Calculated properties

We ran r²SCAN on Al8 Fe4 Ti1 (No. 139) and found that its ⟨q_Bader⟩(Ti) is 1.25 e, its ⟨q_Bader⟩(Fe) is -2.60 e and its ⟨q_Bader⟩(Al) is 1.14 e.
When olivine-type NaTmGeO4 is calculated with r²SCAN, the vibrational Helmholtz free energy at 50 K is 65 meV per atom, the vibrational Helmholtz free energy at 100 K is 63 meV per atom, the vibrational Helmholtz free energy at 200 K is 53 meV per atom, the vibrational Helmholtz free energy at 298 K is 35 meV per atom, the vibrational Helmholtz free energy at 600 K is -56 meV per atom and the vibrational Helmholtz free energy at 1000 K is -231 meV per atom.
We ran r²SCAN on Ag1 O7 Sc1 V2 (No. 5) and found that its m*_h (23° off [101]) is 1.9 m₀, its m*_h,b is 4.1 m₀ and its m_h* along [10−1] is 5.3 m₀.
We ran r²SCAN on Al2 As1 Ga1 P2 (No. 156) (remark: without LO-TO splitting) and found that its highest-frequency Γ mode without LO–TO splitting is 441 cm-1.